DFT results

With r²SCANh, we obtain for SrFe$_{4}$V$_{2}$O$_{12}$ (#160) a volume of the conventional unit cell (hexagonal axes, Z = 3) of 714.8 Å³. Calculations on Sc3Se2S2 (Cmmm) with DFT-r2SCAN yield a conventional cell volume (Z = 2) of 295.1 Å³. With PET-OMAD-S (machine-learned potential), we obtain for stannite-type Cu$_{2}$HgGeTe$_{4}$ a unit cell volume of 450.9 Å³, a number of atoms in the cell of 16 and a volume per atom of 28.18 Å³. Calculations on AlInB$_{2}$Sb$_{4}$ (#16) with DFT-PBEsol yield a cell volume (8 atoms) of 164.8 Å³ and a volume per atom of 20.60 Å³.